DFT results

We ran PET-MAD, harmonic, on a structure that the potential relaxed and DFT didn't on Ge2NbTi3 (No. 25) and found that its MLIP ratio of the top to the bottom of the first phonon gap (1 if gapless) is 1, its E_ZP (ML potential) is 37.9 meV/atom and its vibrational entropy at 298 K from a machine-learning potential is 168.0 J/(mol K).
We ran PET-MAD, harmonic, on a structure that the potential relaxed and DFT didn't on GeO2Sr (No. 57) and found that its MLIP ratio of the top to the bottom of the first phonon gap (1 if gapless) is 1.03, its E_ZP (ML potential) is 51.5 meV/atom and its vibrational entropy at 298 K from a machine-learning potential is 103.2 J/(mol K).
We ran a learned potential, harmonic, on a structure that the potential relaxed and DFT didn't on In4K3Pt4 (No. 217) and found that its MLIP ratio of the top to the bottom of the first phonon gap (1 if gapless) is 1.13, its E_ZP (ML potential) is 20.4 meV/atom and its vibrational entropy at 298 K from a machine-learning potential is 485 J/(mol K).
We ran PET-MAD, harmonic, on a structure that the potential relaxed and DFT didn't on Nb5Si2 (P21/m) and found that its MLIP ratio of the top to the bottom of the first phonon gap (1 if gapless) is 1.12, its E_ZP (ML potential) is 42.1 meV/atom and its vibrational entropy at 298 K from a machine-learning potential is 184.1 J/(mol K).